Calculated properties

HSE06 hybrid DFT run on rhombohedral Ca4N2BrI in #166 finished: volume of the unit cell (hexagonal axes, 24 atoms) = 520.2 Å³
r2SCAN meta-GGA run on Ag4ScF7 in C2/m finished: unit cell volume (24 atoms) = 357.4 Å³, volume per atom = 14.89 Å³
r²SCAN+rVV10 run on triclinic C16H14CuIN2S3 in #2 finished: cell volume V = 863.6 Å³, number of atoms in the cell = 74
DFT (PBE) run on trigonal Al7Ni3Li2 in #164 finished: unit cell volume (Z = 1) = 157.6 Å³, volume per atom = 13.13 Å³
r²SCAN+rVV10 run on trigonal CdDyRbBr6 in #163 finished: cell volume V = 651.2 Å³, number of atoms in the cell = 18
mBEEF run on trigonal ZrY2O3 in #164 finished: unit cell volume = 79.28 Å³, number of formula units Z = 1
DFT (PBEsol) run on VFeP in P63/mmc finished: volume of the conventional unit cell = 65.77 Å³, number of atoms in the cell = 6
r2SCAN meta-GGA run on triclinic Mo8GdCa7Sr8Ba8O47N in #1 finished: volume of the unit cell (Z = 1) = 1151 Å³
MACE-MPA-0 (machine-learned potential) run on cubic Sc4SiTe3 in #221 finished: unit cell volume (8 atoms) = 194.2 Å³
r2SCAN meta-GGA run on tetragonal GaIn3Zn4Sr2 in #115 finished: volume of the unit cell (10 atoms) = 230.7 Å³
r2SCAN meta-GGA run on Bi8Pd3Rh in C2/m finished: cell volume = 601.9 Å³, number of atoms in the cell = 24, volume per atom = 25.08 Å³
r2SCAN meta-GGA run on hexagonal Co2Gd2I in #187 finished: unit-cell volume = 119.4 Å³, number of formula units Z = 1, volume per atom = 23.88 Å³
r2SCAN meta-GGA run on hexagonal Ca3STe2 in #194 finished: volume of the conventional unit cell (12 atoms) = 352.4 Å³
HSE06 hybrid DFT run on tetragonal Be2SrN2 in #140 finished: unit cell volume = 235.6 Å³, number of formula units Z = 4
DFT (PBEsol) run on Ga2N in I41/amd finished: unit cell volume (Z = 4) = 152.3 Å³
HSE06 hybrid DFT run on Fe3Pb in P63/mmc finished: conventional cell volume (8 atoms) = 126.9 Å³
r2SCAN meta-GGA run on tetragonal Mo7TaK8O24 in #123 finished: unit-cell volume (Z = 1) = 484.4 Å³
r2SCAN meta-GGA run on orthorhombic InV5 in #65 finished: conventional cell volume (Z = 2) = 173.8 Å³, volume per atom = 14.48 Å³
r2SCAN meta-GGA run on tetragonal Ga2MgSiP4 in #121 finished: cell volume V (16 atoms) = 329.0 Å³
DFT (PBEsol) run on tetragonal CoLaBaS4 in #107 finished: conventional cell volume = 302.7 Å³, number of formula units Z = 2
PET-MAD-S 1.6 (machine-learned potential) run on tetragonal cadmium diarsenide in #98 finished: unit cell volume = 306.8 Å³, number of formula units Z = 4, volume per atom = 25.57 Å³
SG4 run on tetragonal PtNiPd2Ge2 in #115 finished: cell volume (6 atoms) = 86.30 Å³
r2SCAN meta-GGA run on monoclinic Cd5Hg5Te2S8 in #4 finished: volume of the conventional unit cell (40 atoms) = 1094 Å³, volume per atom = 27.36 Å³
PET-OMat-S (machine-learned potential) run on rhombohedral KO3Br in #160 finished: unit cell volume (hexagonal axes, Z = 3) = 284.0 Å³